Simulation summary

- ZnS polytype 54R: DFT-r2SCAN number of electrons in occupied 3d states per Zn atom 10, centre of gravity of the occupied Zn 3d states with respect to the top of the valence band -6.13 eV, number of electrons in occupied 3p states per S atom 5.2, centre of gravity of the occupied S 3p states with respect to the top of the valence band -2.62 eV
- LiSi2As3 [Cmc21], temperature: 300: r2SCAN+rVV10 LTC in the direction of easiest heat flow at 300 K from the phonon Boltzmann equation at the r2SCAN level 15.39 W/(m·K), isotopically pure average lattice thermal conductivity at 300 K (r2SCAN, BTE) 14.22 W/(m·K), 4ph scattering rate Γ_4ph normalised by the total rate for heat-carrying modes at 300 K (BTE with r2SCAN force constants) 13.5 %, phonon mean free path at 50% cumulative lattice thermal conductivity at 300 K (BTE, r2SCAN) 77.6 nm, κL along a at 300 K (BTE, r2SCAN) 13.50 W/(m·K), b-axis lattice thermal conductivity at 300 K from the Boltzmann transport equation with r2SCAN 13.44 W/(m·K)
- ZnBe3Se4 [I-42m], temperature: 300: r2SCAN+rVV10 r2SCAN BTE lattice thermal conductivity along c at 300 K 25.72 W/(m·K)
- Cm(CN2)F [Cmcm]: r2SCAN shifted to the HSE06 gap index of refraction for a-polarized light (589 nm) 1.94, refractive index along the b axis at 589 nm 2.42, RI at 589 nm (along c) 2.03
- HfTaCo [Ima2]: DFT-r2SCAN plasma energy ħω_p 2.58 eV, rms band velocity at the Fermi level 2.12 ×10⁵ m/s, ρλ 17.7 ×10⁻¹⁶ Ω m², minimum plasma frequency 2.20 eV, largest principal plasma frequency 2.81 eV, electrical resistivity times electron mean free path (ρ·λ) for transport along the best axis 14.9 ×10⁻¹⁶ Ω m²
- KHgF3 [Pm-3m]: DFT-r2SCAN bulk modulus divided by modulus of rigidity 4.42, compressional wave velocity 3.83 km s⁻¹, transverse acoustic velocity 1.60 km s⁻¹, mean sound velocity vm 1.81 km s⁻¹, Debye temperature TD 204 K, minimum lattice thermal conductivity 0.56 W/(m·K)
- Na3AgO2 [Ibam], O vacancy: r2SCAN with HSE06 band edges (remark: further charges may be stable) zero-phonon energy for electron capture at a centre of charge +1 1.43 eV, reorganization energy for electron capture by the q = +1 defect 0.40 eV, mean phonon energy ħω for electron capture at q = +1 39 meV, lower limit of the Huang-Rhys parameter for electron capture at q = +1 10.2, classical electron capture barrier for charge state +1 0.68 eV, vertical emission energy for radiative electron capture by the +1 state 1.04 eV
- C18H8B2N4O4 [P-1], pressurized to 1 GPa: r2SCAN+rVV10 (remark: doubtful) average electron effective mass 2.20 mₑ
- Pd2RuSe2 [Ibam]: DFT-r2SCAN ρλ along the worst axis 44.1 ×10⁻¹⁶ Ω m²
- CsTmO2 [R-3m]: r2SCAN shifted to the HSE06 gap (remark: 4f levels left out) direct-transition absorption onset at α = 1 × 10⁴ cm⁻¹ 4.16 eV, calculated absorption threshold measured from the band-gap energy 0.27 eV, direct-transition absorption onset at α = 10 × 10⁴ cm⁻¹ 6.07 eV, 589 nm absorption coefficient due to k-conserving transitions 0.00 per μm, ideal solar conversion efficiency of a 0.5 micron thick PV cell without phonon-assisted absorption 0.0 %
- K2RuCl4F2 [C2/m]: DFT-r2SCAN convex hull distance ΔE_hull 15 meV atom⁻¹, E_coh 3.50 eV per atom, mass density 2.95 g/cm^3
- NiAuSn6 [C2/m], (110) surface plane, film thickness 9.9 Å: HSEsol calculated band gap 0.00 eV
- La8PdIn2 [Immm]: DFT-r2SCAN width of the hyperbolic frequency range 0.00 eV, average interband dielectric loss factor ε″ over the 800–2500 nm band 48
- Ca2Cu2Ga [Immm], (100) surface plane, film thickness 4.2 Å: DFT-r2SCAN near-Fermi-level density of states (DOS, window half-width ≈ 0.2 eV) 0.604 states/eV per atom
- K2RbScI6 [R3]: SevenNet-l3i5 (machine-learned potential) wavenumber of the lowest-lying optical phonon at the Brillouin zone centre (negative if imaginary) 23.45 cm⁻¹
- P4/mmm MnIr(110) on P21/m HfTe3(10-1): r2SCAN+rVV10 work of separation 2.49 J m-2, shortest interfacial contact distance 2.64 Å, ΔΦ (MnIr relative to HfTe3) 0.172 eV